First-principles data

r2SCAN gives MgTlO6I (P312, #149) a conventional cell volume (9 atoms) of 108.9 Å³.

PET-OMAD-S (machine-learned potential) gives PbSi5N8 (F-43m, #216) a unit cell volume of 523.2 Å³ and a number of formula units Z of 4.

LDA gives TaAl5 (Cm) a volume of the conventional unit cell (12 atoms) of 188.6 Å³ and a volume per atom of 15.71 Å³.

r2SCAN predicts that La2Au (Pnma, #62) has a cell volume of 368.3 Å³, a number of formula units Z of 4 and a volume per atom of 30.69 Å³.

r2SCAN gives B19 MoRh a conventional cell volume of 57.92 Å³ and a number of atoms in the cell of 4.

LDA gives Sn3Ge5 (I-42m, #121) a unit-cell volume of 338.1 Å³ and a number of formula units Z of 2.

r²SCAN+U gives La2Cu2O5 (Pnma, #62) a conventional cell volume (36 atoms) of 582.8 Å³.

r²SCAN+rVV10 predicts that Sn2ZnO2Cl2 (C2/m) has a unit-cell volume of 270.2 Å³, a number of atoms in the cell of 14 and a volume per atom of 19.30 Å³.

PBEsol gives TiNiSi3 (Cmmm, #65) a unit cell volume of 279.9 Å³ and a number of formula units Z of 4.

PBEsol predicts that In2SeS (Pmn21, #31) (remark: doubtful: it relaxed to a cell whose proportions differ from the given one's by over 8%) has a volume of the unit cell of 194.8 Å³ and a number of formula units Z of 2.

PET-OMat-S (machine-learned potential) gives Si5CGe4 (Imm2, #44) a cell volume V (20 atoms) of 380.9 Å³ and a volume per atom of 19.05 Å³.

PBE predicts that Ni3Al (Fm-3m) has a unit cell volume (Z = 4) of 182.5 Å³.

r2SCAN predicts that Ti3In2 (R-3m) (remark: doubtful) has a unit-cell volume (hexagonal axes) of 284.0 Å³ and a number of atoms in the cell of 15.

PBEsol predicts that LiOH (Ama2) has a unit cell volume (Z = 4) of 91.07 Å³.

r2SCAN gives Hf2SiC (P63/mmc, #194) a unit cell volume of 123.6 Å³ and a number of atoms in the cell of 8.

PET-MAD-S 1.6 (machine-learned potential) predicts that ordered Sc0.5In0.25Al0.25N (R-3m, #166) has a unit cell volume (hexagonal axes, 24 atoms) of 260.6 Å³ and a volume per atom of 10.86 Å³.

r2SCAN gives rock-salt indium monoarsenide a unit-cell volume (8 atoms) of 183.9 Å³ and a volume per atom of 22.99 Å³.

r2SCAN predicts that SrCoIr (Imma, #74) has a volume of the unit cell (12 atoms) of 222.4 Å³.

SG4 predicts that CsHg4P2As (P4/mmm, #123) has a unit cell volume (8 atoms) of 208.1 Å³.

PBEsol predicts that CdPb4S5 (I4/mmm) has a cell volume V (Z = 2) of 494.3 Å³ and a volume per atom of 24.71 Å³.

PBEsol gives β-tin germanium a unit-cell volume (4 atoms) of 73.42 Å³ and a volume per atom of 18.35 Å³.

r²SCAN-L predicts that KCd2InSe2S2 (Fmm2) has a volume of the unit cell (32 atoms) of 916.7 Å³.

r2SCAN predicts that ditantalum silicide (P-62m, #189) has a cell volume V of 145.6 Å³ and a number of formula units Z of 3.

LDA gives InAl2N3 (P3m1, #156) a volume of the unit cell (Z = 1) of 70.83 Å³.